First-principles data

We ran r2SCAN+rVV10 on MgGeS3 (P2_1/c) and found that its compression modulus is 19 GPa.
When Co2SbTe (P-6m2) is calculated with DFT-r2SCAN, the T_C is 576 K, the mean-field estimate of the ordering temperature is 744 K, the Weiss constant θ is 744 K and the bandwidth of the spin-wave dispersion is 673 meV.
We ran r2SCAN+U on the rubidium nickel rhodium fluoride Rb2Ni3RhF12 (R-3m) and found that its total magnetic moment per atom is 0.28 μB per atom.
When Na2MnBr2Cl2 (Cmmm) is calculated with r2SCAN+U+rVV10, the V/N is 25.1 Å^3/atom.